First-principles data

revPBE0 predicts that Tl₂GeS (I-42d) has a unit cell volume of 492.8 Å³ and a number of formula units Z of 4. r²SCAN+rVV10 gives Pb₂MgS₃ (Immm) a volume of the conventional unit cell of 279.9 Å³, a number of formula units Z of 2 and a volume per atom of 23.32 Å³. r²SCAN+rVV10 gives Nb6InSn (Pm-3) a unit cell volume of 148.1 Å³ and a number of formula units Z of 1. PET-OMat-S (machine-learned potential) gives RhRbCsCl₄Br₂ (I-4m2) a unit cell volume of 578.7 Å³ and a number of atoms in the cell of 18. DFT (r2SCAN) predicts that Ni₅GeAs (P6₃cm) has a volume of the conventional unit cell of 486.8 Å³, a number of formula units Z of 6 and a volume per atom of 11.59 Å³. DFT (r2SCAN) gives Mg2Rh3In3 (Immm) a cell volume of 272.6 Å³ and a number of atoms in the cell of 16. PET-OMat-S+D3(BJ) (machine-learned potential) predicts that HgCaMg₂O₄ (R3m) has a unit cell volume (hexagonal axes) of 281.4 Å³, a number of formula units Z of 3 and a volume per atom of 11.73 Å³. HISS predicts that ZnFe₂Y₃ (P4/mmm) (remark: doubtful) has a unit-cell volume of 139.6 Å³ and a number of atoms in the cell of 6. DFT (PBEsol) gives V5Cu (P2/m) (remark: doubtful: it relaxed to a cell whose proportions differ from the given one's by over 8%) a cell volume of 76.03 Å³ and a number of formula units Z of 1. GFN1-xTB (tight binding) gives Al3P2As (I-4m2) a volume of the conventional unit cell of 257.6 Å³ and a number of atoms in the cell of 12. DFT (PBEsol) gives MgCa₃S₄ (Cmmm) a unit-cell volume (16 atoms) of 338.7 Å³. r²SCAN+rVV10 predicts that TiBeRbTe₃ (P2₁/m) has a unit cell volume of 361.9 Å³, a number of formula units Z of 2 and a volume per atom of 30.16 Å³.